{"formula": "orthorhombic Rb2PbO3", "sg": "Cmc2_1", "xc": "r²SCAN", "remark": "signs depend on the cell's orientation", "d15 coefficient [pC/N]": 19.3, "d24 coefficient [pC/N]": -5.3, "d31 coefficient [pC/N]": 14.1, "d32 coefficient [pC/N]": -18.8, "d33 coefficient [pC/N]": 6.6}
{"formula": "tetragonal SrSnF4", "sg": "P4/nmm", "xc": "HSE06", "theoretical band-gap energy [eV]": 4.52}
{"formula": "rhombohedral Ti13Co8Al9", "sg": "R3m", "xc": "r²SCAN", "resistivity–mean free path product along the worst axis [×10⁻¹⁶ Ω m²]": 89.9, "charge-current spin polarization P_j [%]": -14}
{"formula": "tetragonal Y2CoGa8", "sg": "P4/mmm", "xc": "r²SCAN", "intrinsic resistivity at 300 K [μΩ cm]": 21.0}
{"formula": "Pnma LaLuO3(100) on Fm-3m Na2S(110)", "xc": "r2SCAN+rVV10", "work of separation [J m⁻²]": 0.824, "shortest distance across the interface [Å]": 2.21, "interface dipole barrier [eV]": 0.675}
{"formula": "tetragonal TiTe", "sg": "P4/nmm", "xc": "r2SCAN+rVV10", "bulk elastic modulus [GPa]": 50}
{"formula": "amorphous In55Zn45 oxide", "xc": "r2SCAN+rVV10", "remark": "a learned potential made the glass", "mean Born effective charge of indium [e]": 3.19, "mean Born effective charge of oxygen [e]": -2.13, "mean Born effective charge of zinc [e]": 2.14}
{"formula": "monoclinic ordered ZrS0.5Se1.5", "sg": "C2/m", "xc": "rVV10", "minimum optical phonon frequency ω_min at the Γ point (imaginary modes negative) [1/cm]": 45.92}
{"formula": "trigonal NiPd2Sb6", "sg": "P-31m", "xc": "r²SCAN", "density of states at the Fermi level with spin-orbit coupling [per eV per atom]": 0.36}
{"formula": "monoclinic C16H16CdO10S", "sg": "C2", "xc": "r2SCAN+rVV10", "∂E_g/∂p [meV/GPa]": -54.9, "theoretical band-gap deformation potential dE_g/d ln V [eV]": 0.99, "theoretical volume deformation potential of the minimum direct band gap [eV]": 1.02, "bulk modulus [GPa]": 18.1}
{"formula": "orthorhombic Ti2TaNbAl10Hg2", "sg": "Pmm2", "case": "two solute atoms near each other", "xc": "PBEsol", "DOS within ~0.4 eV of E_F [states/eV per atom]": 0.504, "defect–defect interaction energy (negative if attractive) [eV]": -0.714}
{"formula": "hexagonal Pd6Cu2Ge (10-10)", "sg": "P-62m", "case": "film thickness 18.8 Å", "xc": "HSE06", "DOS within ~0.2 eV of E_F [states/eV per atom]": 0.281}
{"formula": "rhombohedral In4Sn3", "sg": "R-3m", "xc": "r²SCAN", "In 5s orbital occupancy per atom": 1.3, "barycentre of the filled part of the In 5s band referenced to the Fermi energy [eV]": -4.93, "In 5p orbital occupancy per atom": 1.7, "barycentre of the filled part of the In 5p band referenced to the Fermi energy [eV]": -3.29, "Sn 5s orbital occupancy per atom": 1.4, "barycentre of the filled part of the Sn 5s band referenced to the Fermi energy [eV]": -7.04}
{"formula": "triclinic Cu2NiV3(PO4)6", "sg": "P1", "xc": "r2SCAN+U shifted to the HSE06 gap", "theoretical E_onset − E_g [eV]": 0.09, "direct-transition absorption onset at α = 10 × 10⁴ cm⁻¹ [eV]": 3.68, "α_direct at λ = 589 nm [per μm]": 0.00, "η_max of an ideal 0.5 μm thick solar cell (direct transitions only) [%]": 12.4}
{"formula": "monoclinic KNdW2O8", "sg": "C2/m", "xc": "r²SCAN", "vibrational free energy F_vib at T = 50 K [meV/atom]": 67, "vibrational free energy F_vib at T = 100 K [meV/atom]": 65, "vibrational free energy F_vib at T = 200 K [meV/atom]": 54, "vibrational free energy F_vib at T = 298 K [meV/atom]": 36, "vibrational free energy F_vib at T = 600 K [meV/atom]": -57, "vibrational free energy F_vib at T = 1000 K [meV/atom]": -234}
{"formula": "orthorhombic ScVPt2Sn2", "sg": "Pmn2_1", "xc": "r²SCAN", "G [GPa]": 53.8, "Young's modulus (Y) [GPa]": 141, "Poisson's coefficient ν": 0.31, "density ρ [g/cc]": 9.88, "bulk modulus [GPa]": 123, "universal anisotropy factor A_U": 0.08}